DFT results

r2SCAN+U predicts that a (110) slab of thortveitite-type Ni₂As₂O₇ (outermost layer 2 O, subsurface Ni, from the bulk band edges) has a surface ionization potential of 8.12 eV.